Calculated properties

Within r²SCAN+rVV10, cubic TbPo (space group Fm-3m) is found to have a K_0 of 62 GPa.